PBEsol+DMFT run on tetragonal TiW (I4₁/amd, No. 141) finished: electronic specific heat coefficient = 8.682 mJ/(mol K²)
PBEsol+DMFT run on rhombohedral RuS₆Sr₃ (R-3c, No. 167) finished: electronic specific heat coefficient = 9.17 mJ/(mol K²)
PBEsol+DMFT run on orthorhombic CrRh₅ (Cmmm, No. 65) finished: electronic specific heat coefficient = 24.270 mJ/(mol K²)
PBEsol+DMFT run on W2VSe4Te2 (P3m1) finished: electronic specific heat coefficient = 25.317 mJ/(mol K²)